Calculated properties

Within EAM (force field), CuAl₄ in R3̄m, #166 is found to have a cell volume (hexagonal axes) of 236.2 Å³ and a number of atoms in the cell of 15.
Within r2SCAN+D3(BJ)-ATM, Fr2CuAgTiSe4 in C222 is found to have a cell volume (18 atoms) of 534.2 Å³.
Ca2PdPtZn in Imm2 was studied in r2SCAN, where its cell volume equals 210.1 Å³, its number of atoms in the cell equals 10 and its volume per atom equals 21.01 Å³.
Within PBE+D3(BJ), TaW₂ZrSe₈ in Pmm2, #25 is found to have a cell volume (Z = 1) of 254.2 Å³.
Ag₂CuIn₄ in C2/m, #12 was studied in r2SCAN, where its cell volume equals 296.3 Å³ and its number of atoms in the cell equals 14.
TiCoAl in Cmcm, #63 was studied in SevenNet-0 (machine-learned potential), where its cell volume (12 atoms) equals 163.5 Å³.
Within HSE06, Sr4AsI5 in C2/m is found to have a cell volume (Z = 2) of 859.7 Å³.
Within r2SCAN, VSiB in Cmcm, #63 is found to have a cell volume (12 atoms) of 119.3 Å³.